Calculated properties

Q: What does r²SCAN give for Pt4Pd5Ge4 (No. 87)?
A: The unscreened Drude plasma frequency ħω_p is 3.91 eV, the lowest bare plasma energy over all polarisations is 3.28 eV, the lowest-energy plasmon is 16.48 eV, the −ε′/ε″ (633 nm) is 0.15, the percentage of solar radiation absorbed by an opaque slab is 40 % and the VLT (10 nm film) is 26 %.

Task: estimate the r²SCAN result for Zn2Pd (No. 15).
Answer: unscreened Drude plasma frequency ħω_p 6.55 eV, lowest bare plasma energy over all polarisations 5.09 eV, lowest-energy plasmon 11.68 eV, −ε′/ε″ (633 nm) 0.47, percentage of solar radiation absorbed by an opaque slab 33 % and VLT (10 nm film) 26 %

Q: What does r²SCAN give for Zr2NbPt (Ama2)?
A: The unscreened Drude plasma frequency ħω_p is 4.00 eV, the lowest bare plasma energy over all polarisations is 3.79 eV, the lowest-energy plasmon is 13.34 eV, the −ε′/ε″ (633 nm) is 0.41, the percentage of solar radiation absorbed by an opaque slab is 33 % and the VLT (10 nm film) is 15 %.

Q: What does r²SCAN give for Pt4ScCa2Ge3 (No. 115)?
A: The unscreened Drude plasma frequency ħω_p is 3.20 eV, the lowest bare plasma energy over all polarisations is 3.02 eV, the lowest-energy plasmon is 14.39 eV, the percentage of solar radiation absorbed by an opaque slab is 46 %, the VLT (10 nm film) is 37 % and the bandwidth of hyperbolic dispersion is 0.00 eV.

Task: estimate the r²SCAN result for Zn9Ir2Sr (No. 141).
Answer: unscreened Drude plasma frequency ħω_p 3.61 eV, lowest bare plasma energy over all polarisations 3.49 eV, lowest-energy plasmon 13.33 eV, −ε′/ε″ (633 nm) 0.46, percentage of solar radiation absorbed by an opaque slab 34 % and VLT (10 nm film) 26 %

Task: estimate the r²SCAN result for AlGaAg6 (No. 148).
Answer: unscreened Drude plasma frequency ħω_p 6.09 eV, lowest bare plasma energy over all polarisations 5.85 eV, −ε′/ε″ (633 nm) 1.2, percentage of solar radiation absorbed by an opaque slab 23 %, VLT (10 nm film) 28 % and bandwidth of hyperbolic dispersion 0.00 eV

Q: What does r2SCAN+rVV10 give for BiSnSr (No. 8)?
A: The unscreened Drude plasma frequency ħω_p is 2.31 eV, the lowest bare plasma energy over all polarisations is 1.21 eV, the lowest-energy plasmon is 11.59 eV, the −ε′/ε″ (633 nm) is 0.07, the percentage of solar radiation absorbed by an opaque slab is 45 % and the VLT (10 nm film) is 27 %.

Q: What does r²SCAN give for SnGa3Ni4La2 (No. 115)?
A: The unscreened Drude plasma frequency ħω_p is 3.95 eV, the lowest bare plasma energy over all polarisations is 2.86 eV, the lowest-energy plasmon is 13.29 eV, the −ε′/ε″ (633 nm) is 0.40, the percentage of solar radiation absorbed by an opaque slab is 39 % and the VLT (10 nm film) is 33 %.

Task: estimate the r²SCAN result for SrCa8Ir2 (C2/m).
Answer: unscreened Drude plasma frequency ħω_p 2.41 eV, lowest bare plasma energy over all polarisations 2.29 eV, lowest-energy plasmon 9.37 eV, −ε′/ε″ (633 nm) 0.53, percentage of solar radiation absorbed by an opaque slab 41 % and VLT (10 nm film) 46 %

Q: What does r²SCAN give for RhNi9Cr2 (No. 123)?
A: The unscreened Drude plasma frequency ħω_p is 3.98 eV, the lowest bare plasma energy over all polarisations is 3.25 eV, the −ε′/ε″ (633 nm) is 0.38, the percentage of solar radiation absorbed by an opaque slab is 31 %, the VLT (10 nm film) is 18 % and the bandwidth of hyperbolic dispersion is 0.00 eV.

Q: What does r²SCAN give for IrPd2Te4 (No. 12)?
A: The unscreened Drude plasma frequency ħω_p is 3.75 eV, the lowest bare plasma energy over all polarisations is 3.27 eV, the lowest-energy plasmon is 18.59 eV, the −ε′/ε″ (633 nm) is 0.28, the percentage of solar radiation absorbed by an opaque slab is 39 % and the VLT (10 nm film) is 29 %.

Q: What does r²SCAN give for MgLaSi (No. 129)?
A: The unscreened Drude plasma frequency ħω_p is 2.10 eV, the lowest bare plasma energy over all polarisations is 1.81 eV, the lowest-energy plasmon is 13.06 eV, the percentage of solar radiation absorbed by an opaque slab is 51 %, the VLT (10 nm film) is 19 % and the bandwidth of hyperbolic dispersion is 0.00 eV.

Task: estimate the r²SCAN result for NiCaGeSi2 (No. 107).
Answer: unscreened Drude plasma frequency ħω_p 4.57 eV, lowest bare plasma energy over all polarisations 3.75 eV, lowest-energy plasmon 16.37 eV, percentage of solar radiation absorbed by an opaque slab 41 %, VLT (10 nm film) 21 % and bandwidth of hyperbolic dispersion 0.00 eV

Task: estimate the r²SCAN result for GaSc3B4 (No. 47).
Answer: unscreened Drude plasma frequency ħω_p 4.03 eV, lowest bare plasma energy over all polarisations 3.39 eV, lowest-energy plasmon 18.64 eV, percentage of solar radiation absorbed by an opaque slab 50 %, VLT (10 nm film) 36 % and bandwidth of hyperbolic dispersion 0.00 eV

Task: estimate the r²SCAN result for Zn2Ag10Sr (No. 69).
Answer: unscreened Drude plasma frequency ħω_p 5.69 eV, lowest bare plasma energy over all polarisations 5.44 eV, lowest-energy plasmon 7.50 eV, −ε′/ε″ (633 nm) 2.5, percentage of solar radiation absorbed by an opaque slab 17 % and VLT (10 nm film) 39 %

Q: What does r²SCAN give for AlNb4B (No. 124)?
A: The unscreened Drude plasma frequency ħω_p is 3.20 eV, the lowest bare plasma energy over all polarisations is 2.89 eV, the lowest-energy plasmon is 20.42 eV, the percentage of solar radiation absorbed by an opaque slab is 41 %, the VLT (10 nm film) is 16 % and the bandwidth of hyperbolic dispersion is 0.00 eV.

Q: What does r²SCAN give for SnAu4Mg2Y (No. 166)?
A: The unscreened Drude plasma frequency ħω_p is 5.57 eV, the lowest-energy plasmon is 11.73 eV, the −ε′/ε″ (633 nm) is 0.39, the percentage of solar radiation absorbed by an opaque slab is 31 %, the VLT (10 nm film) is 20 % and the bandwidth of hyperbolic dispersion is 0.00 eV.

Task: estimate the r²SCAN result for Y2NiIn2Sn4 (Cmmm).
Answer: unscreened Drude plasma frequency ħω_p 4.52 eV, lowest bare plasma energy over all polarisations 2.56 eV, lowest-energy plasmon 13.41 eV, −ε′/ε″ (633 nm) 0.12, percentage of solar radiation absorbed by an opaque slab 39 % and VLT (10 nm film) 23 %

Q: What does r²SCAN give for Au8Mg3 (No. 12)?
A: The unscreened Drude plasma frequency ħω_p is 6.78 eV, the lowest bare plasma energy over all polarisations is 6.06 eV, the −ε′/ε″ (633 nm) is 1.7, the percentage of solar radiation absorbed by an opaque slab is 24 %, the VLT (10 nm film) is 38 % and the bandwidth of hyperbolic dispersion is 0.00 eV.

Q: What does r²SCAN give for Mg4NiAu3 (P4/mmm)?
A: The unscreened Drude plasma frequency ħω_p is 7.18 eV, the lowest bare plasma energy over all polarisations is 6.09 eV, the lowest-energy plasmon is 8.88 eV, the −ε′/ε″ (633 nm) is 1.2, the percentage of solar radiation absorbed by an opaque slab is 19 % and the VLT (10 nm film) is 22 %.

Q: What does r²SCAN give for IrRh4Mg (No. 12)?
A: The unscreened Drude plasma frequency ħω_p is 5.03 eV, the lowest bare plasma energy over all polarisations is 3.84 eV, the −ε′/ε″ (633 nm) is 0.83, the percentage of solar radiation absorbed by an opaque slab is 22 %, the VLT (10 nm film) is 14 % and the bandwidth of hyperbolic dispersion is 0.00 eV.

Q: What does r²SCAN give for Fe7Sc3B2 (No. 166)?
A: The unscreened Drude plasma frequency ħω_p is 2.80 eV, the lowest bare plasma energy over all polarisations is 2.32 eV, the lowest-energy plasmon is 9.56 eV, the −ε′/ε″ (633 nm) is 0.17, the percentage of solar radiation absorbed by an opaque slab is 41 % and the VLT (10 nm film) is 24 %.

Q: What does r²SCAN give for Ga4Ag3MgBa2 (No. 115)?
A: The unscreened Drude plasma frequency ħω_p is 4.25 eV, the lowest bare plasma energy over all polarisations is 3.12 eV, the lowest-energy plasmon is 10.77 eV, the −ε′/ε″ (633 nm) is 0.88, the percentage of solar radiation absorbed by an opaque slab is 33 % and the VLT (10 nm film) is 36 %.

Task: estimate the r²SCAN result for LaZnGa2Al (I-4m2).
Answer: unscreened Drude plasma frequency ħω_p 3.68 eV, lowest bare plasma energy over all polarisations 3.54 eV, lowest-energy plasmon 13.61 eV, percentage of solar radiation absorbed by an opaque slab 40 %, VLT (10 nm film) 17 % and bandwidth of hyperbolic dispersion 0.00 eV